Simulation summary

HgMnTe₂ (space group R3m)
functional: r²SCAN+rVV10
states at the Fermi level: 0.40 per eV per atom

tantalum diantimonide (TaSb₂) (space group I4/mcm)
functional: r²SCAN
states at the Fermi level: 0.59 per eV per atom